DFT results

1. SrCo2Sb2 [I4/mmm]: r²SCAN density of states at the Fermi level 0.45 per eV per atom
2. orthorhombic Ni2Si(100) deposited on monoclinic HfZrO4(001) [ferroelectric hafnia (100)]: r2SCAN+rVV10 shortest nearest-neighbour distance across the interface 1.90 angstrom, interfacial dipole -0.162 eV
3. PdFeCl4 [I-4], spins up-up-down-down: WC highest spin magnetic moment among all atomic sites 3.300 μ_B, energy relative to the FM-initialized state 41.36 meV per Fe atom
4. Ta9W [P21/m]: r²SCAN resistivity–mean free path product along the worst axis 8.44 ×10⁻¹⁶ Ω m²